DFT results

LuSe (lutetium monoselenide) in #186 | GGA-PBEsol | unit cell volume (4 atoms): 112.2 Å³